With DFT (r2SCAN), we obtain for Ta2Ru3Ge (No. 123) an ω_p of 4.54 eV, a square root of the mean-square Fermi velocity of 4.41 ×10⁵ m/s, a figure of merit ρ_0λ of 11.8 ×10⁻¹⁶ Ω m², a ħω_p,min of 2.18 eV, a largest principal value of ω_p of 5.34 eV and a best-axis ρλ of 8.94 ×10⁻¹⁶ Ω m².
With r2SCAN+U, we obtain for NbV3O8 (No. 8) a lowest optical phonon frequency ω_opt(Γ) of 123 1/cm.
With r2SCAN with spin–orbit coupling, we obtain for hole transport in LiSr3NbO6 (No. 167) a peak thermoelectric power factor per relaxation time at 300 K of 16 ×10¹⁰ W/(m K² s), a peak thermoelectric power factor per relaxation time at 600 K of 23 ×10¹⁰ W/(m K² s) and a peak thermoelectric power factor per relaxation time at 900 K of 25 ×10¹⁰ W/(m K² s).
Calculations on amorphous Si0.4La0.37Al0.23O1.236N0.309 with a learned potential yield a density of 4.312 g/cm3, an atomic number density ρ_0 of 71.111 atoms/nm³ and an average coordination number of the cations of 5.209.
Calculations on Ti2VPt (No. 123) with MACE-MPA-0 (machine-learned potential) yield a lowest Γ-point phonon frequency excluding acoustic modes (imaginary reported as negative) of 122.3 1/cm.
Calculations on Ca3Hf2ZrAs6 (C2/m) with DFT (r2SCAN) yield a real part of the dielectric function at 633 nm of 3.3 and an absorptive part ε_2 of the complex permittivity for 633 nm light of 16.
Calculations on Cs2KMoCl6 (No. 225) with r2SCAN+U+rVV10 yield an occupation n_5p per Cs atom of 6.0, an occupied Cs 5p band center relative to the valence band maximum of -6.86 eV, an occupation n_3p per K atom of 6.0, an occupied K 3p band center relative to the valence band maximum of -11.90 eV, an occupation n_4d per Mo atom of 4.5 and an occupied Mo 4d band center relative to the valence band maximum of -2.47 eV.
Calculations on Sr2MnIrO6 (No. 87) with r2SCAN+U yield an elastic constant C16 of 11.9 GPa.
With r2SCAN+rVV10, we obtain for CaNd2Po4 (No. 10) a conduction-band effective mass along b of 0.23 m0, a m_e* along [101] of 0.28 m0 and a m_e* along [10−1] of 1.9 m0.
With r2SCAN+rVV10, we obtain for BaLa2MnSe5 (No. 140) (at T = 300 K) an upper cut-off frequency enclosing 50% of the integrated spectral thermal conductivity κ(ω) of 36 1/cm and an upper cut-off frequency enclosing 90% of the integrated spectral thermal conductivity κ(ω) of 112 1/cm.
Calculations on K3NaU2Se6 (C2/m) with r2SCAN+rVV10 yield an ω_p of 0.35 eV, a square root of the mean-square Fermi velocity of 1.07 ×10⁵ m/s, a figure of merit ρ_0λ of 452 ×10⁻¹⁶ Ω m², a ħω_p,min of 0.06 eV, a largest principal value of ω_p of 0.46 eV and a best-axis ρλ of 271 ×10⁻¹⁶ Ω m².
With DFT (r2SCAN), we obtain for Rh3Pd (No. 123) a Rh 4d projected DOS at the Fermi level (states/eV per Rh atom) of 1.40 and a Pd 4d projected DOS at the Fermi level (states/eV per Pd atom) of 1.31.
Calculations on Fm-3m Co2FeAl(111) on R-3m KSmS2(0001) with r2SCAN+rVV10 (remark: this method failed a lab check: work of separation) yield a work of interfacial separation of 0.425 J/m².
With a photodiode's simulation (drift-diffusion, with HSE06's gap and AMSET on r2SCAN's bands), we obtain for AgCd2GaS4 (No. 31) (wavelength: 502, thickness: 500, diameter: 20, bias: 1.2, gap: HSE06, bands: semilocal) a photodiode cut-off frequency of 16.24 GHz, a quantum efficiency under 502 nm illumination of 82 %, a bandwidth-efficiency product of 13.24 GHz and a saturation photocurrent per unit area of 4197.3 A/cm².
With DFT (r2SCAN), we obtain for Zr6CuBi2 (No. 189) a CIELAB lightness L* of 76, an a* coordinate in CIELAB color space of 1, a CIE b* of 4 and a CIELAB chroma of 4.
Calculations on Ru2CuNi (Pmm2) with DFT-PBEsol yield a calculated bandgap of 0.00 eV.
With MS-B86bl, we obtain for a neutral Ga vacancy (V_Ga) (next to 4 Au and 6 Cu) in Au3Cu7Ga4 (No. 2) (28-site supercell, all Δμ = 0 relative to the elemental phases) (remark: doubtful: it includes the strain energy of another functional's geometry) an E_f of 1.19 eV.
Calculations on TaS4(11-1) surface (No. 15) (terminated by 3 S over S) with r2SCAN+rVV10 yield a specific surface energy of 0.16 J/m².
Calculations on the neutral N interstitial (N_i) in BaLaSb (No. 139) (cell size N_atoms = 30) with DFT-PBEsol yield a D(E) averaged from about 0.4 eV below to about 0.4 eV above E_F of 1.011 states/eV per atom.
With DFT (r2SCAN), we obtain for MgAl5 (No. 187) an unscreened Drude plasma frequency ħω_p of 9.57 eV, a lowest principal unscreened plasma frequency of 9.34 eV, a lowest plasmon excitation energy of 15.10 eV, a localised surface plasmon Q factor (−ε_1/ε_2) for 633 nm light of 3.1, a fraction of incident sunlight absorbed by an opaque specimen of 8 % and a fraction of daylight transmitted by a 10-nm-thick film of 9 %.
With DFT-PBEsol, we obtain for Pb2SnZnSe4 (Pm) a calculated direct band gap of 1.275 eV.
Calculations on LiCaAs (Pnma) with DFT (r2SCAN) yield a formation enthalpy of -1.23 eV atom⁻¹.
Calculations on Ti2Pd4Zn3 (No. 12) with DFT (r2SCAN) yield an ω_p of 2.71 eV, a square root of the mean-square Fermi velocity of 3.01 ×10⁵ m/s, a figure of merit ρ_0λ of 22.6 ×10⁻¹⁶ Ω m², a ħω_p,min of 1.98 eV, a largest principal value of ω_p of 3.07 eV and a best-axis ρλ of 18.1 ×10⁻¹⁶ Ω m².
With DFT (r2SCAN), we obtain for CaGe(BO3)2 (No. 148) an rms vibrational amplitude of calcium in the c direction at 298 K of 0.073 Å, an rms thermal displacement of Ca atoms normal to the c axis at 298 K of 0.082 Å, an rms vibrational amplitude of germanium in the c direction at 298 K of 0.066 Å, an rms thermal displacement of Ge atoms normal to the c axis at 298 K of 0.054 Å, an rms vibrational amplitude of boron in the c direction at 298 K of 0.076 Å and an rms thermal displacement of B atoms normal to the c axis at 298 K of 0.062 Å.